Simulation summary

P31c Si3N4(10-10) on Fm-3m Rh(110); r2SCAN+rVV10 (remark: this method missed its lab check); electronic permittivity of the film along the normal 4.07
cubic ZrO2(111) on a WS2 monolayer substrate; r2SCAN+rVV10 (remark: this method missed its lab check); electronic permittivity of the film along the normal 5.34